Simulation summary

Crystal; Space group; System; Functional; Os Mössbauer isomer shift with respect to the ¹⁸⁹Ir source [mm/s]
Na3Cd3OsO8; #166; 189Os Mössbauer effect; r²SCAN; -1.70